Simulation summary

[DFT (PBEsol)] SnSi4C (Imm2): conventional cell volume (12 atoms) = 219.5 Å³
[DFT (PBEsol)] SrPd3Cu2 (P6/mmm): cell volume V = 102.1 Å³, number of formula units Z = 1
[DFT (r2SCAN)] α-rhodium(III) oxide: cell volume V (hexagonal axes, 30 atoms) = 317.4 Å³
[DFT (r2SCAN)] orthorhombic YRhAl2 intermetallic (#63): unit cell volume = 301.0 Å³, number of atoms in the cell = 16